Calculated properties

At the hybrid DFT (HSE06) level, As on Ge's site in Ge3TeSe2 (space group P3m1) (site 1b at 1/3 2/3 0.32) shows a transition level ε(+/0) measured from the VBM of 0.69 eV and a transition level ε(+/0) measured down from the CBM of 0.00 eV.
At the hybrid DFT (HSE06) level, S vacancy in Ag2Ga2TeS3 (space group C2) (site 4c at 0.25 0.71 0.7) (remark: further charges may be stable) shows a transition level ε(2+/0) measured from the VBM of 0.81 eV, a transition level ε(2+/0) measured down from the CBM of 1.11 eV, a transition level ε(0/-) measured from the VBM of 1.53 eV and a transition level ε(0/-) measured down from the CBM of 0.38 eV.
According to hybrid DFT (HSE06), C_Si–C_N in β-silicon nitride (space group P63/m) has a transition level ε(0/-) measured from the VBM of 2.24 eV, a transition level ε(0/-) measured down from the CBM of 3.54 eV, a transition level ε(-/3-) measured from the VBM of 4.71 eV and a transition level ε(-/3-) measured down from the CBM of 1.06 eV.
According to hybrid DFT (HSE06), Ni on Sb's site in AgNiSbS3 (space group P212121) has a transition level ε(0/-) measured from the VBM of 0.81 eV and a transition level ε(0/-) measured down from the CBM of 0.92 eV.
According to r²SCAN with HSE06 band edges, Cr_Ga in monoclinic gallium(III) oxide (site 4i at 0.34 0 0.19) has a transition level ε(2+/+) measured from the VBM of 0.59 eV, a transition level ε(2+/+) measured down from the CBM of 3.59 eV, a transition level ε(+/0) measured from the VBM of 1.67 eV and a transition level ε(+/0) measured down from the CBM of 2.51 eV.
At the r²SCAN with HSE06 band edges level, a tin antisite on the erbium site in Er3CuSnS7 (space group P63, No. 173) (remark: 4f levels left out) shows a transition level ε(+/0) measured from the VBM of 0.75 eV, a transition level ε(+/0) measured down from the CBM of 1.73 eV, a transition level ε(0/-) measured from the VBM of 0.80 eV and a transition level ε(0/-) measured down from the CBM of 1.69 eV.
At the hybrid DFT (HSE06) level, H_i in sodium monophosphide (space group P212121) shows a transition level ε(+/-) measured from the VBM of 1.04 eV and a transition level ε(+/-) measured down from the CBM of 0.51 eV.
At the r²SCAN with HSE06 band edges level, S vacancy in La3MgAlS7 (space group P63) (site 6c at 0.1 0.58 0.27) shows a transition level ε(2+/0) measured from the VBM of 2.22 eV, a transition level ε(2+/0) measured down from the CBM of 1.15 eV, a transition level ε(0/-) measured from the VBM of 3.30 eV and a transition level ε(0/-) measured down from the CBM of 0.07 eV.
According to DD-RSH-CAM, Ni_Li in AlLiSi2O6 (space group C2/c) has a transition level ε(3+/+) measured from the VBM of 0.63 eV, a transition level ε(3+/+) measured down from the CBM of 9.34 eV, a transition level ε(+/0) measured from the VBM of 7.28 eV and a transition level ε(+/0) measured down from the CBM of 2.69 eV.
According to r²SCAN with HSE06 band edges, N on O's site in UO2Cl2 (space group Pnma) (site 4c at 0.33 0.25 0.29) (remark: further charges may be stable) has a transition level ε(3+/2+) measured from the VBM of 0.22 eV, a transition level ε(3+/2+) measured down from the CBM of 3.21 eV, a transition level ε(2+/0) measured from the VBM of 0.97 eV, a transition level ε(2+/0) measured down from the CBM of 2.46 eV, a transition level ε(0/-) measured from the VBM of 1.06 eV and a transition level ε(0/-) measured down from the CBM of 2.37 eV.
According to DD-RSH-CAM, F vacancy in Ba5V3O12F (space group P63/m) has a transition level ε(+/0) measured from the VBM of 6.04 eV, a transition level ε(+/0) measured down from the CBM of 1.88 eV, a transition level ε(0/-) measured from the VBM of 6.31 eV and a transition level ε(0/-) measured down from the CBM of 1.61 eV.
According to hybrid DFT (HSE06), V_O in MgLaNaTeO6 (space group P21/m) (site 2e at 0.81 0.25 0.99) (remark: further charges may be stable; By its imaginary polar vibration the perfect crystal would distort at 0 K, and these numbers are for the undistorted form) has a transition level ε(2+/0) measured from the VBM of 2.75 eV and a transition level ε(2+/0) measured down from the CBM of 1.96 eV.
At the DD-RSH-CAM level, Ta_Bi in BiSbTe3 (space group P2/m) (remark: further charges may be stable) shows a transition level ε(2+/+) measured from the VBM of 0.29 eV, a transition level ε(2+/+) measured down from the CBM of 0.20 eV, a transition level ε(+/0) measured from the VBM of 0.42 eV and a transition level ε(+/0) measured down from the CBM of 0.07 eV.
At the r²SCAN with HSE06 band edges level, Zn on S's site in MgZn3S4 (space group P-43m) (remark: further charges may be stable) shows a transition level ε(2+/+) measured from the VBM of 1.89 eV, a transition level ε(2+/+) measured down from the CBM of 1.68 eV, a transition level ε(+/0) measured from the VBM of 2.07 eV, a transition level ε(+/0) measured down from the CBM of 1.50 eV, a transition level ε(0/-) measured from the VBM of 3.07 eV and a transition level ε(0/-) measured down from the CBM of 0.50 eV.
At the hybrid DFT (HSE06) level, interstitial Li in CrO3 (space group Ama2) (remark: further charges may be stable) shows a transition level ε(+/0) measured from the VBM of 2.41 eV and a transition level ε(+/0) measured down from the CBM of 1.00 eV.
At the hybrid DFT (HSE06) level, Zr_Lu in X1-lutetium oxyorthosilicate (site 4e at 0.36 0.14 0.01) shows a transition level ε(+/0) measured from the VBM of 5.08 eV and a transition level ε(+/0) measured down from the CBM of 1.27 eV.
According to hybrid DFT (HSE06), N_S in orthorhombic palladium disulfide (space group Pbca) has a transition level ε(0/-) measured from the VBM of 0.66 eV and a transition level ε(0/-) measured down from the CBM of 0.20 eV.
According to DD-RSH-CAM, Mn_Ca in calcium chromate (space group I41/amd) has a transition level ε(+/0) measured from the VBM of 2.23 eV and a transition level ε(+/0) measured down from the CBM of 3.33 eV.
At the r²SCAN with HSE06 band edges level, Si_P in magnesium phosphide (space group Ia-3) (site 8a at 0 0 0) shows a transition level ε(0/-) measured from the VBM of 1.00 eV and a transition level ε(0/-) measured down from the CBM of 1.24 eV.
According to r²SCAN with HSE06 band edges, S_i in ordered ZnSe0.5S0.5 (space group P-4m2) has a transition level ε(+/0) measured from the VBM of 0.53 eV, a transition level ε(0/2-) measured from the VBM of 2.68 eV and a transition level ε(0/2-) measured down from the CBM of 0.07 eV.
According to hybrid DFT (HSE06), O_i in β-beryllia has a transition level ε(+/0) measured from the VBM of 0.86 eV, a transition level ε(+/0) measured down from the CBM of 8.28 eV, a transition level ε(0/2-) measured from the VBM of 4.64 eV and a transition level ε(0/2-) measured down from the CBM of 4.50 eV.
At the hybrid DFT (HSE06) level, Al_Zr in K2NiF4-type ZrBa2O4 shows a transition level ε(0/-) measured from the VBM of 0.84 eV and a transition level ε(0/-) measured down from the CBM of 3.76 eV.
According to hybrid DFT (HSE06), Zn_Ga in Ga4MgO7 (space group C2/c) (site 8f at 0.12 0.44 0.71) has a transition level ε(+/0) measured from the VBM of 0.90 eV, a transition level ε(+/0) measured down from the CBM of 3.61 eV, a transition level ε(0/-) measured from the VBM of 1.05 eV and a transition level ε(0/-) measured down from the CBM of 3.46 eV.
At the hybrid DFT (HSE06) level, As_Ti in SrTiO glass (atomic ratio Sr:Ti:O = 20:20:60) (mean over sites) (remark: this method failed its lab check; a learned potential made the glass) shows a transition level ε(+/0) measured from the VBM of 3.86 eV, a transition level ε(+/0) measured down from the CBM of 0.94 eV, a transition level ε(0/-) measured from the VBM of 2.19 eV, a transition level ε(0/-) measured down from the CBM of 2.61 eV, a transition level ε(+/-) measured from the VBM of 3.03 eV and a transition level ε(+/-) measured down from the CBM of 1.78 eV.
At the hybrid DFT (HSE06) level, Cr_Ge in Ag2BaGeSe4 (space group I222) (remark: further charges may be stable) shows a transition level ε(-/2-) measured from the VBM of 0.64 eV and a transition level ε(-/2-) measured down from the CBM of 0.28 eV.
At the r²SCAN+rVV10 with HSE06 band edges level, V_Hg in Cd2HgMgS4 (space group I-42m) (remark: further charges may be stable) shows a transition level ε(4+/2+) measured from the VBM of 0.01 eV, a transition level ε(4+/2+) measured down from the CBM of 2.20 eV, a transition level ε(-/2-) measured from the VBM of 1.23 eV and a transition level ε(-/2-) measured down from the CBM of 0.98 eV.
According to r²SCAN+rVV10 with HSE06 band edges, V_In in InScS3 (space group Cmc21) has a transition level ε(-/3-) measured from the VBM of 1.45 eV and a transition level ε(-/3-) measured down from the CBM of 1.23 eV.
According to r²SCAN with HSE06 band edges, Cu vacancy in Cu8SiSe6 (space group Pmn21) (site 2a at 0 0.09 0) (remark: By its imaginary polar vibration the perfect crystal would distort at 0 K, and these numbers are for the undistorted form) has a transition level ε(0/-) measured from the VBM of 0.03 eV and a transition level ε(0/-) measured down from the CBM of 1.26 eV.
At the hybrid DFT (HSE06) level, Ge_Ga in AGGS (space group I-4) (remark: further charges may be stable) shows a transition level ε(+/-) measured from the VBM of 2.24 eV and a transition level ε(+/-) measured down from the CBM of 0.83 eV.
At the DD-RSH-CAM level, Ba_Rb in NbAgRb2S4 (space group Fddd) (remark: further charges may be stable) shows a transition level ε(+/0) measured from the VBM of 3.12 eV and a transition level ε(+/0) measured down from the CBM of 1.10 eV.
At the r²SCAN+rVV10 with HSE06 band edges level, Si on As's site in CdAs2 (space group I4122) shows a transition level ε(0/-) measured from the VBM of 0.01 eV and a transition level ε(0/-) measured down from the CBM of 0.92 eV.
According to r²SCAN with HSE06 band edges, Ge_Mg in CaIrO3-type magnesium metagermanate (remark: further charges may be stable) has a transition level ε(2+/0) measured from the VBM of 2.91 eV and a transition level ε(2+/0) measured down from the CBM of 1.82 eV.